At the DFT-r2SCAN level, NaInS2 [R-3m] shows an energy of formation of -1.1 eV/atom.
According to DFT-r2SCAN, Ca5In4Sn [P4/mmm] has a states at Fermi level with spin-orbit coupling of 0.42 per eV per atom.